DFT (PBEsol) predicts that scheelite-type INaO4 has a unit cell volume of 334.3 Å³ and a number of atoms in the cell of 24.
HSE06 hybrid DFT predicts that C6K2RuTi in Fm-3m has a unit cell volume (Z = 4) of 546.9 Å³.
DFT (PBEsol) gives HfTaCoSi2 in I-4m2 a volume of the unit cell (10 atoms) of 153.5 Å³.
r2SCAN meta-GGA gives La12Ru2Ag5 in Immm a unit cell volume (38 atoms) of 1147 Å³ and a volume per atom of 30.18 Å³.
PW91 gives CdCu3S4 in Amm2 a conventional cell volume of 331.0 Å³, a number of formula units Z of 2 and a volume per atom of 20.69 Å³.
r2SCAN meta-GGA gives stannite Cu2GeTe4Zn a unit cell volume of 435.2 Å³ and a number of atoms in the cell of 16.
PET-OMat-S+D3(BJ) (machine-learned potential) gives Ba2CaGa2P4 in C2/m a volume of the conventional unit cell of 438.4 Å³ and a number of atoms in the cell of 18.
r2SCAN meta-GGA predicts that Al3Pt2Rh in P4/mmm has a unit-cell volume of 84.13 Å³ and a number of atoms in the cell of 6.